| Crystal | Space group | System | Method | Sommerfeld coefficient γ [mJ/(mol K²)] | experiment |
|---|---|---|---|---|---|
| MoNi7 | Fm-3m, cubic | - | PBEsol+DMFT | 28.672 | - |
| ErZrCo2 | Fm-3m, cubic | - | PBEsol+DMFT | 15.420 | - |
| Ti2WMoS2Se6 | Pmm2 | +1% biaxial strain in the (010) plane | PBEsol+DMFT | 17.70 | - |
| Ti5S2Se4Te4 | P3m1, trigonal | - | PBEsol+DMFT | 15.52 | - |
| Hf2Mo | I4/mmm, tetragonal | same cell size and shape as Ti2Mo | PBEsol+DMFT | 9.087 | - |
| VZrS3Te | P3m1, trigonal | same cell size and shape as HfZrS3Te | PBEsol+DMFT | 63.24 | - |
| AgNi8In3 | R3m | - | PBEsol+DMFT | 56.12 | - |
| Al2Nb2C3 | C2/m, monoclinic | - | PBEsol+DMFT | 5.621 | - |
| VMnIrCo | Pmmm, orthorhombic | - | PBEsol+DMFT | 25.400 | - |
| YNbAsO | P4/nmm | (100) surface, 5.9 Å film | PBEsol+DMFT | 14.272 | - |
| PdPt2Sb2 | R-3m, rhombohedral | - | PBEsol+DMFT | 4.350 | - |
| FeB-type TiSi | - | (100) biaxial strain, ε = +1.6% | PBEsol+DMFT | 1.306 | - |
| Co2HfSi2 | I4/mmm, tetragonal | - | PBEsol+DMFT | 7.415 | - |
| CoPd4In3 | P2/m, monoclinic | - | PBEsol+DMFT | 61.232 | - |
| V4SnC2Se | P-6m2 | - | PBEsol+DMFT | 17.696 | - |
| CoNi4(110) slab | I4/m, tetragonal | film thickness 7.8 Å | PBEsol+DMFT | 130.85 | - |
| Co2Ru4Ni6Cu3 | C2/m, monoclinic | uniaxially strained by -1.5% along [010] | PBEsol+DMFT | 79.21 | - |
| Ni5Sn | Cmmm, orthorhombic | - | PBEsol+DMFT | 31.050 | - |
| 1T-NbS2 | P-3m1 | -1.5% uniaxial strain along [0001] | PBEsol+DMFT | 5.259 | unstrained NbS2 (phase not stated): Sommerfeld coefficient 10.71 mJ/(mol K²) |
| Mn2SiGe | P21 | - | PBEsol+DMFT | 36.540 | - |
| HfTiRhCu3 | P4mm | - | PBEsol+DMFT | 11.670 | - |
| V2IrC | R3m, rhombohedral | - | PBEsol+DMFT | 6.284 | - |
| Pd2Sn3 | P63/mmc, hexagonal | - | PBEsol+DMFT | 3.925 | - |
| Hf3VNi4 | P4/mmm, tetragonal | - | PBEsol+DMFT | 45.776 | - |
| rutile VO2 | P42/mnm | - | PBEsol+DMFT | 20.604 | - |
| Fe2TlS2 | I4/mmm | - | PBEsol+DMFT | 4.405 | - |
| RuCu3 | Pm-3m, cubic | - | PBEsol+DMFT | 10.180 | - |
| NiGe2SeTe2 | I4/mmm | on the lattice of SnGe2SeTe2 | PBEsol+DMFT | 37.434 | - |
| Pt2Pd3Cu | P4/mmm, tetragonal | - | PBEsol+DMFT | 18.108 | - |
| PdIrGe | P63mc, hexagonal | - | PBEsol+DMFT | 2.568 | - |
| YNi2P2 | P4/nmm | on the lattice of YIr2P2 | PBEsol+DMFT | 6.450 | - |
| 2H-VS2 | P63/mmc, hexagonal | - | PBEsol+DMFT | 11.865 | - |